{"compound": "TlPdNb2O8", "space_group": "P-1", "method": "DFT (r2SCAN)", "calculated smallest valence-to-conduction band separation at the same k-point [eV]": 1.08}
{"compound": "UO2(SO4)", "space_group": "P21/c", "method": "HSE06+D3", "calculated smallest valence-to-conduction band separation at the same k-point [eV]": 4.35, "ρ_calc [g/cm^3]": 5.23, "formation energy ΔE_cp relative to the most competing phases [meV/atom]": -87, "experimental value": "UO2(SO4) (phase not stated): density 5.24 g/cm³"}
{"compound": "LiGeBr3", "space_group": "R3c", "method": "hybrid DFT (HSE06)", "calculated smallest valence-to-conduction band separation at the same k-point [eV]": 3.56}
{"compound": "GaAl2CrO6", "space_group": "Cm", "method": "r2SCAN+U", "calculated smallest valence-to-conduction band separation at the same k-point [eV]": 2.68}
{"compound": "caesium hydride", "space_group": "P-6m2", "method": "r2SCAN+rVV10", "calculated smallest valence-to-conduction band separation at the same k-point [eV]": 3.07, "experimental value": "CsH (Fm-3m): band gap 4.4 eV (at zero pressure)"}
{"compound": "LiPd2InO6", "space_group": "C2/m", "method": "DFT (r2SCAN)", "calculated smallest valence-to-conduction band separation at the same k-point [eV]": 1.65}
{"compound": "BaZn(CO3)2", "space_group": "R-3c", "method": "PBE0", "calculated smallest valence-to-conduction band separation at the same k-point [eV]": 6.76, "ρ_calc [g/cm^3]": 4.27, "formation energy ΔE_cp relative to the most competing phases [meV/atom]": 19}
{"compound": "caesium selenide", "space_group": "P6_3/mmc", "method": "hybrid DFT (HSE06)", "calculated smallest valence-to-conduction band separation at the same k-point [eV]": 2.96}